DFT results

formula & symmetry & system & functional & result \\
\hline
strontium bismuth selenide (Sr$_3$Bi$_2$Se$_6$) & R-3m & -1.5% [1-100] uniaxial strain, lateral dimensions fixed & rVV10 & lowest optical phonon at the zone centre (negative if imaginary) 24.44 cm⁻¹ \\
indium aluminum telluride (InAlTe$_2$) & C2/m & - & HSE06 & lowest optical phonon at the zone centre (negative if imaginary) -29.15 cm⁻¹ \\
2H delafossite AgAlO$_2$ & - & +1% strain applied along the [0001] axis & PBEsol & lowest optical phonon at the zone centre (negative if imaginary) 53.29 cm⁻¹; mean electronic relative permittivity 5.991; long-wavelength refractive index (mean over directions) 2.448; birefringence (extraordinary less ordinary index) -0.137 \\
montroydite (HgO) & Pnma & - & r2SCAN+D3(BJ) & lowest optical phonon at the zone centre (negative if imaginary) 37.32 cm⁻¹ \\